Computed values

r²SCAN+U run on orthorhombic Bi2MoO6 finished: unit cell volume (36 atoms) = 501.8 Å³, volume per atom = 13.94 Å³
r²SCAN+U+rVV10 run on NiMo2O7 (C2/c) finished: unit-cell volume = 447.6 Å³, number of atoms in the cell = 40